DFT-r2SCAN predicts that La2Zn3Sn [Fmmm] has a ħω_p of 2.43 eV, a root mean square (RMS) electron velocity on the Fermi surface of 3.17 ×10⁵ m/s, an interconnect figure of merit ρλ of 29.1 ×10⁻¹⁶ Ω m², a lowest free-carrier plasma energy of 2.06 eV, a largest principal value of ωp of 2.62 eV and a ρλ product along the best axis of 24.0 ×10⁻¹⁶ Ω m².

DFT-r2SCAN predicts that BaAl2Sb2O7 [R32, rhombohedral] has an ε∞ (r2SCAN) of 3.26.

r²SCAN with HSE06 band edges predicts that hydrogen at an interstitial site (H_i) in InGa7O12 [P-1, triclinic] (at the allowed chemical potentials that minimize its formation energy) has a defect formation energy E^f for a mid-gap Fermi level of -0.25 eV.

r²SCAN+rVV10 gives Ag4Te3 [Fd-3m] an Ag 4d orbital occupancy per atom of 9.8, an occupied Ag 4d band center relative to the Fermi level of -4.04 eV, a Te 5s orbital occupancy per atom of 1.8, an occupied Te 5s band center relative to the Fermi level of -11.22 eV, a Te 5p orbital occupancy per atom of 4.6 and an occupied Te 5p band center relative to the Fermi level of -2.54 eV.

r²SCAN + SOC predicts that BaYCuS3 [Cmcm, orthorhombic] has a thermopower S (undoped, T = 900 K) of -446 μV K⁻¹.

DFT-r2SCAN predicts that B19 TiPt has a modulus of the Ti atomic spin moment with SO coupling of 0.31 μB.

DFT-r2SCAN gives Mg3Al8 [C2/m] a stiffness coefficient c11 of 116 GPa, a stiffness coefficient c12 of 54.4 GPa, a stiffness coefficient c13 of 42.1 GPa, a stiffness coefficient c22 of 110 GPa, a stiffness coefficient c23 of 57.1 GPa and a stiffness coefficient c33 of 117 GPa.

r²SCAN shifted to the HSE06 gap + SOC predicts that Sr6Bi3P [P21/c] has a computed optical absorption onset relative to Eg of 0.00 eV, a direct optical absorption onset E_onset at 10 μm⁻¹ of 1.57 eV, an α at 589 nm (direct transitions only) of 27 per μm and an ideal PCE at 0.5 μm absorber thickness (direct transitions only) of 16.8 %.

r²SCAN+rVV10 gives Fr2LaInBr6 [Fm-3m] a computed minimum direct energy gap of 2.84 eV, a computed energy gap including spin-orbit interaction of 2.76 eV and a computed spin-orbit-corrected direct band-gap energy of 2.77 eV.

DFT-r2SCAN predicts that BaTa2O6 (barium metatantalate) [P-31m, trigonal] has a Ba c-axis RMS displacement at 298 K of 0.088 Å, a Ba RMS displacement ⊥ c at 298 K of 0.121 Å, a Ta c-axis RMS displacement at 298 K of 0.115 Å, a Ta RMS displacement ⊥ c at 298 K of 0.072 Å, an O c-axis RMS displacement at 298 K of 0.106 Å and an O RMS displacement ⊥ c at 298 K of 0.101 Å.

r²SCAN + SOC predicts that LiSbS2 [C2/c, monoclinic] has a VB spin splitting of 0.00 meV, a coefficient α of the SOC-induced valence-band spin splitting of 0.00 eV Å, a conduction-band spin splitting Δc of 0.00 meV and a spin-splitting parameter α of the conduction band of 0.00 eV Å.

DFT-r2SCAN gives Mn4Ni15In [P4/mmm, tetragonal] an electronic density of states at the Fermi level N(EF) of 0.49 per eV per atom.

DFT-r2SCAN gives Sr2PtAg3 [Cm, monoclinic] a stiffness coefficient c11 of 85.4 GPa, a stiffness coefficient c12 of 44.5 GPa, a stiffness coefficient c13 of 43.2 GPa, a stiffness coefficient c22 of 97.2 GPa, a stiffness coefficient c23 of 53.7 GPa and a stiffness coefficient c33 of 70.2 GPa.

DFT (LDA) predicts that LaCuPb [P63mc, hexagonal] (at the lattice parameters of LaAgPb) has a density of states N(E) averaged over approximately EF ± 0.2 eV of 0.187 states/eV per atom.

r²SCAN+rVV10 gives NaTl2GaBr4 [P2/m, monoclinic] a Na-site Vzz of 0.124 ×10²¹ V/m², a Na quadrupolar asymmetry parameter ηQ of 0.20, an unsigned quadrupole coupling constant (QCC) of Na of 0.313 MHz, a highest NQR transition frequency for Na of 0.158 MHz, a Ga-site Vzz of 0.42 ×10²¹ V/m² and a Ga quadrupolar asymmetry parameter ηQ of 0.71.

DFT-r2SCAN gives SrMg4Sn3 [P4/mmm, tetragonal] (remark: metallic, and in good metals electrons carry most of the heat) a bulk modulus divided by modulus of rigidity of 1.55, a longitudinal wave velocity of 4.46 km/s, a shear wave velocity of 2.63 km/s, a vm of 2.91 km/s, a Debye temperature of 288 K and a κ_min of 0.60 W/m·K.

Boltzmann equation in r²SCAN gives Cd2ZnO3 [Imm2, orthorhombic] a ratio of coherence conductivity κc to total lattice thermal conductivity κL at 300 K (BTE with the r2SCAN functional) of 1.53 %, a max-to-min anisotropy ratio of the phonon thermal conductivity at 300 K from r²SCAN BTE calculations of 1.36, a minimum principal component of κph(300 K) from the BTE at the r²SCAN level of 9.03 W/m·K, an average relative linewidth ⟨Γ/ω⟩ at 300 K from the r2SCAN phonon Boltzmann equation of 1.26 % and an average lattice thermal conductivity at 300 K (r2SCAN) of 10.4 W/m·K.

DFT-r2SCAN predicts that HoNiSn2 [Pnma, orthorhombic] has a Bader volume averaged over Ho sites of 17.3 Å^3, a Bader volume averaged over Ni sites of 16.5 Å^3 and a Bader volume averaged over Sn sites of 25.8 Å^3.

DFT-r2SCAN predicts that Ba3Si2 [P43212, tetragonal] has a NN Si–Si separation of 2.45 Å and a closest Ba–Si contact distance of 3.36 Å.

r²SCAN+U predicts that the (001) surface of W2O2(PO4)(P2O7) [P-1, triclinic] (terminated by O over O and WO2, from the bulk band edges) has an E_vac − E_VBM of 7.76 eV.

r²SCAN and r²SCAN+rVV10 predicts that Ca12Bi4PN3 [Im-3m, cubic] has a total (electronic + ionic) dielectric constant of 28.7.

DFT-r2SCAN gives YMgIn [P63/mmc, hexagonal] an imaginary part of the interband dielectric function at 0.5 eV of 27, an imaginary part of the interband dielectric function at 0.75 eV of 19, an imaginary part of the interband dielectric function at 1 eV of 18, an imaginary part of the interband dielectric function at 1.25 eV of 29, an imaginary part of the interband dielectric function at 1.5 eV of 30 and an imaginary part of the interband dielectric function at 2 eV of 29.

HSE06 + SOC predicts that holes in KLaS2 [R-3m] has a thermopower at 900 K for a doping level of 1e+18 cm⁻³ of 846 μV K⁻¹, a thermopower at 900 K for a doping level of 1e+19 cm⁻³ of 647 μV K⁻¹, a thermopower at 900 K for a doping level of 1e+20 cm⁻³ of 451 μV K⁻¹ and a thermopower at 900 K for a doping level of 1e+21 cm⁻³ of 264 μV K⁻¹.

DFT-PBEsol predicts that GaSeTe [P1, triclinic] has a mean atomic volume of 26.4 Å3/atom.

DFT-PBEsol gives CrZn8 [I4/mmm, tetragonal] a current-weighted average electron MFP ⟨ℓ⟩ at 300 K of 11 nm and a current polarization (j_maj − j_min)/(j_maj + j_min) of 13 %.

HISS predicts that TaW3Cu2 [Cmmm, orthorhombic] (+1.5% [010] uniaxial strain) has a density of states N(E) averaged over approximately EF ± 0.2 eV of 0.553 states/eV per atom, an elastic strain energy of 2.932 meV atom⁻¹ and an applied uniaxial stress (σ > 0 for tension) of 4.315 GPa.

r²SCAN+D3(BJ) predicts that neutral arsenic on the indium site (As_In) (site 5 of 6) in In6GaP4As3 [Cm, monoclinic] (42 atoms per supercell) has a cell spin magnetic moment of 0.000 μB and a largest on-site spin moment of 0.000 μB.

r²SCAN+rVV10 gives La6MnSb15 [Imm2, orthorhombic] a magnetic moment on the manganese atom of 3.81 μB.

DFT-r2SCAN predicts that NbFeRhIr [I-4m2] has a mean atomic volume of 14.5 Å3/atom.

DFT-r2SCAN gives La6In2N [Fm-3m, cubic] a crystal binding energy relative to isolated atoms of 4.37 eV/atom and a ρ_calc of 6.54 g/cm^3.

DFT-r2SCAN gives Ba7Ga10 [R-3m, rhombohedral] a volume scaling exponent of the magnetic moment of -0.41 and a bulk modulus of 33.4 GPa.

r²SCAN+U predicts that Y2AlVO6 [P21/c] has an effective electron mass at 11° to the [10−1] direction of 28 m0.